Calculated properties

CdCl2 [R-3m], ultrathin sheet, 2 layers thick | r2SCAN+D3(BJ) | cleavage energy E_cl 0.20 J/m^2
In2SSe2 [C2/m], ultrathin sheet, layer count 1 | LDA | cleavage energy E_cl 0.17 J/m^2